DFT results

| Compound | Symmetry | Functional | Unit cell volume [Å³] | Number of atoms in the cell | Volume per atom [Å³] |
|---|---|---|---|---|---|
| ordered Mg0.5Zn0.5Po | I-42d | r2SCANh | 545.4 | 16 | 34.09 |